Simulation summary

V₃MoO₆ (R3, #146) by r2SCAN+U => calculated band gap volume deformation potential 3.06 eV, pressure derivative of the band gap -14.2 meV per GPa, calculated dE_g^dir/d ln V 3.04 eV, relative increase in magnetic moments upon 1% volume expansion 0.39 %